DFT results

| compound | system | method | remark | ε(0/+) − E<sub>v</sub> [eV] | ε(−/0) − E<sub>v</sub> [eV] |
|---|---|---|---|---|---|
| melt-quenched amorphous gallium-oxygen (40 at.% Ga and 60 at.% O) | Cu interstitial, mean over sites | DFT-r2SCAN | the same calculation in HSE06 failed its lab check; a learned potential made the glass; only 1 of 6 sites gave a value | 3.53 | 2.06 |